Calculated properties

Cu₁₆GaLa₁₅O₄₈ [No. 8]
functional: r2SCAN+U
volume of the conventional unit cell (Z = 2): 1848 Å³

Cl₂Mn [No. 137]
functional: SevenNet-0+D3(BJ) (machine-learned potential)
remark: not the ground state; doubtful: it relaxed to a cell whose proportions differ from the given one's by over 8%
unit cell volume: 155.7 Å³
number of atoms in the cell: 6
volume per atom: 25.95 Å³

C₅Hf₄Zr [No. 139]
functional: DFT (PBE)
conventional cell volume: 253.0 Å³
number of atoms in the cell: 20
volume per atom: 12.65 Å³

Al₄LuNb₂ [No. 139]
functional: PET-MAD-S 1.6 (machine-learned potential)
unit-cell volume (14 atoms): 252.6 Å³

Ba₃Si₄ [No. 63]
functional: DFT (r2SCAN)
unit cell volume (28 atoms): 892.1 Å³

Hg₃S₅Se₃Zn₅ [No. 156]
functional: DFT (PBEsol)
unit cell volume: 360.4 Å³
number of atoms in the cell: 16

half-Heusler FeSbTa
functional: DFT (r2SCAN)
unit cell volume (Z = 4): 206.9 Å³
volume per atom: 17.24 Å³

B₅BeZr₃ [No. 189]
functional: DFT (PBE)
cell volume (Z = 1): 96.39 Å³

open-framework Si (Si24)
functional: DFT (r2SCAN)
cell volume V: 520.8 Å³
number of atoms in the cell: 24

B₄Ga₃P₇ [No. 119]
functional: DFT (PBEsol)
unit cell volume (Z = 2): 416.0 Å³

As₃GaIn₅Sb₃ [No. 8]
functional: PET-MAD-S 1.6 (machine-learned potential)
unit cell volume: 732.5 Å³
number of formula units Z: 2

Bi₂HfO₆Sr [No. 146]
functional: SCAN
unit cell volume (hexagonal axes, Z = 3): 464.2 Å³

zinc-blende InP [F-43m]
functional: DFT (r2SCAN)
volume of the unit cell: 205.9 Å³
number of formula units Z: 4

Cr₂H₁₃Li₄ [No. 1]
functional: DFT (r2SCAN)
volume of the unit cell (19 atoms): 159.2 Å³
volume per atom: 8.380 Å³

In2Si2O7 [Fd-3m]
functional: SevenNet-0+D3(BJ) (machine-learned potential)
unit cell volume (Z = 8): 855.3 Å³

Au₂EuF₈ [No. 97]
functional: DFT (r2SCAN)
volume of the conventional unit cell: 348.5 Å³
number of atoms in the cell: 22

Be2Hg2STe3 [Pmm2]
functional: PET-MAD-S 1.6 (machine-learned potential)
cell volume (8 atoms): 210.1 Å³

Hg₃MgS₄ [No. 115]
functional: DFT (PBEsol)
remark: doubtful: two programs disagree under PBEsol
conventional cell volume (8 atoms): 198.3 Å³
volume per atom: 24.78 Å³

BiGeScTe₄ [No. 119]
functional: PET-OMAD-S (machine-learned potential)
cell volume: 428.7 Å³
number of atoms in the cell: 14

gamma-FeHO₂ [No. 36]
functional: r2SCAN+U+rVV10
unit-cell volume: 147.4 Å³
number of atoms in the cell: 16

CrNb₂ [No. 140]
functional: DFT (PBEsol)
unit cell volume (Z = 4): 192.1 Å³

Co₂PdRu₂Si₁₀ [No. 160]
functional: MACE-MPA-0 (machine-learned potential)
unit cell volume (hexagonal axes, 45 atoms): 651.6 Å³

Nb₃TaW₄ [No. 65]
functional: DFT (r2SCAN)
unit cell volume: 269.6 Å³
number of formula units Z: 2
volume per atom: 16.85 Å³

CoCu₂Se₃ [No. 9]
functional: HSE06+D3
unit-cell volume: 481.9 Å³
number of atoms in the cell: 24